Calculated properties

At the r2SCAN level, K2MgSi (space group P63/mmc) shows a cell volume V of 257.4 Å³ and a number of formula units Z of 2.

According to r2SCAN+rVV10, LiHgGaGeP4 (space group I-4) has a cell volume V (Z = 2) of 376.8 Å³ and a volume per atom of 23.55 Å³.

According to PBE, Sc3Zr2TiSi4 (space group P-4n2) has a cell volume V of 369.0 Å³, a number of atoms in the cell of 20 and a volume per atom of 18.45 Å³.

According to r2SCAN, BaDy2PdO5 (space group P4/mbm) has a cell volume V of 248.2 Å³, a number of formula units Z of 2 and a volume per atom of 13.79 Å³.

At the LDA level, GeSc2Te4 (space group I-4m2) shows a cell volume V of 383.9 Å³ and a number of atoms in the cell of 14.

At the PBEsol level, Ba3Ce4O9 (space group R3) shows a cell volume V (hexagonal axes) of 869.8 Å³ and a number of formula units Z of 3.

At the r2SCAN+D3 level, Ga4SnSe7 (space group Pc) (remark: D3 may have made this false) shows a cell volume V of 635.3 Å³ and a number of formula units Z of 2.

According to PBEsol, Sr2CuTeO6 (space group I4/m) has a cell volume V (20 atoms) of 250.3 Å³.

At the WC level, fluorite-type AuGa2 shows a cell volume V of 228.1 Å³, a number of formula units Z of 4 and a volume per atom of 19.01 Å³.

According to PBEsol, rock-salt TiN has a cell volume V (8 atoms) of 74.33 Å³.

According to r2SCAN, Sc5SiSe5 (space group Cm) has a cell volume V of 486.2 Å³ and a number of formula units Z of 2.

According to r2SCAN, Co2Be (space group Pnma) has a cell volume V of 117.7 Å³ and a number of atoms in the cell of 12.